Calculated properties

| Crystal | Space group | Functional | Result |
|---|---|---|---|
| MgZn2In3Al4SnSbN12 | P1 | DFT-r2SCAN | conventional cell volume (Z = 1) 305.5 Å³; volume per atom 12.73 Å³ |
| TlNiSb2O8 | Immm | DFT-r2SCAN | conventional cell volume 288.2 Å³; number of atoms in the cell 24; volume per atom 12.01 Å³ |
| MnSi2Bi | C2/m | r2SCAN+rVV10 | conventional cell volume 2813 Å³; number of formula units Z 40; volume per atom 17.58 Å³ |
| Eu3MnAg5 | R-3 | PBE+U | conventional cell volume (hexagonal axes, 54 atoms) 1373 Å³ |
| LiIr6P4 | P-6m2 | DFT (LDA) | conventional cell volume (Z = 1) 151.4 Å³ |
| Ga2AlP3 | P3m1 | DFT (LDA) | conventional cell volume 237.8 Å³; number of formula units Z 2 |
| LiPd2Tl | I4/mmm | DFT-r2SCAN | conventional cell volume 129.1 Å³; number of atoms in the cell 8; volume per atom 16.14 Å³ |
| matlockite-type strontium chloride fluoride | - | r2SCAN+D3 | conventional cell volume 117.0 Å³; number of formula units Z 2 |
| HfZrGa | P6_3/mmc | DFT-PBEsol | conventional cell volume (Z = 2) 114.1 Å³ |
| WPtS4 | P-6m2 | PBE+D3(BJ) | conventional cell volume 108.3 Å³; number of atoms in the cell 6 |
| Sn2PtSe6 | P-31m | DFT (LDA) | conventional cell volume (Z = 1) 210.6 Å³ |
| Y2Co2Ga | Cmmm | MACE-MPA-0 (machine-learned potential) | conventional cell volume (Z = 2) 193.8 Å³; volume per atom 19.38 Å³ |
| SnGeSTe | Cm | DFT-PBE | conventional cell volume (8 atoms) 216.0 Å³ |
| W3TaS8 | P-6m2 | PBE+D3(BJ) | conventional cell volume (Z = 1) 212.7 Å³ |
| Re5Al | Cmmm | AM05 | conventional cell volume 173.3 Å³; number of formula units Z 2 |
| C24H37AuCl4O10 | P-1 | r2SCAN+rVV10 | conventional cell volume (Z = 1) 703.0 Å³ |
| RbKLaNbO5 | P4/nmm | DFT-HSE06 | conventional cell volume (Z = 2) 313.9 Å³ |
| PbGa4Te7 | P-3m1 | PBE+D3(BJ) | conventional cell volume (12 atoms) 322.6 Å³ |
| oP10-chromium tetraboride | - | DFT-PBE | conventional cell volume 73.61 Å³; number of atoms in the cell 10 |
| RuIr | R-3m | DFT-PBEsol | conventional cell volume (hexagonal axes) 82.22 Å³; number of atoms in the cell 6 |
| AgAu2Zn | P4/mmm | DFT-r2SCAN | conventional cell volume 66.04 Å³; number of formula units Z 1 |
| CaCoF5 | C2/c | r2SCAN+U | conventional cell volume 398.2 Å³; number of formula units Z 4 |
| MgV2O6 | C2/m | DFT-PBEsol | conventional cell volume (Z = 2) 236.8 Å³ |
| Hf2WAl2Ga | C2/m | DFT-HSE06 | conventional cell volume 208.0 Å³; number of formula units Z 2; volume per atom 17.34 Å³ |
| Sn3Si2 | R3m | r2SCAN+D3(BJ)-ATM | conventional cell volume (hexagonal axes, 30 atoms) 852.6 Å³ |
| trifluorophosphine sulfide | P2_1/c | r2SCAN+D4 | conventional cell volume (Z = 4) 362.4 Å³ |
| In3GaAlN5 | Cm | DFT-HSE06 | conventional cell volume 269.1 Å³; number of formula units Z 2; volume per atom 13.45 Å³ |
| hafnium nitride iodide | R-3m | r2SCAN+rVV10 | conventional cell volume (hexagonal axes) 370.6 Å³; number of formula units Z 6 |
| Zn2Hg2SSe3 | Cm | DFT-HSE06 | conventional cell volume 405.7 Å³; number of formula units Z 2; volume per atom 25.35 Å³ |
| Na2LiSb | F-43m | r2SCAN+D3(BJ) | conventional cell volume 355.0 Å³; number of atoms in the cell 16 |
| GaInN2 | P3m1 | SCAN | conventional cell volume 53.77 Å³; number of formula units Z 1 |
| Cu2GaAlO4 | P-3m1 | RPBE | conventional cell volume (8 atoms) 90.10 Å³ |